Computed values

HSE06 hybrid DFT predicts that HgTe in P42/mnm has a cell volume V of 299.6 Å³ and a number of atoms in the cell of 8.
r2SCAN meta-GGA predicts that Mn5Hg3S8 in P3m1 (remark: not the ground state) has a unit-cell volume (Z = 1) of 378.9 Å³.
DFT (PBE) gives TaGa2 in P6/mmm a cell volume V (Z = 1) of 49.01 Å³.
r2SCAN+D4 predicts that Ga2GeTe2 in P3m1 has a volume of the unit cell (10 atoms) of 289.3 Å³ and a volume per atom of 28.93 Å³.
DFT-LDA predicts that Nb2MoReS8 in Pmm2 has a unit cell volume (Z = 1) of 207.2 Å³.
r2SCAN+rVV10 gives CuCrO4 in P21/c a cell volume (24 atoms) of 283.4 Å³.
SCAN gives ScP in P63/mmc a volume of the conventional unit cell (8 atoms) of 152.7 Å³.
r2SCAN meta-GGA predicts that RaNbO3 in Pm-3m has a volume of the unit cell of 71.20 Å³, a number of atoms in the cell of 5 and a volume per atom of 14.24 Å³.
r2SCAN meta-GGA gives Pd7AuAl8 in Cm a cell volume (Z = 2) of 496.4 Å³.
r2SCAN meta-GGA predicts that TaNbGa in I4mm has a cell volume V (6 atoms) of 102.4 Å³ and a volume per atom of 17.06 Å³.
DFT (PBE) gives Li2MnH5 in Cmcm a unit cell volume of 220.8 Å³ and a number of atoms in the cell of 32.
r2SCAN meta-GGA predicts that Ti3Sb4O12 in I-43d has a cell volume V (Z = 4) of 1277 Å³.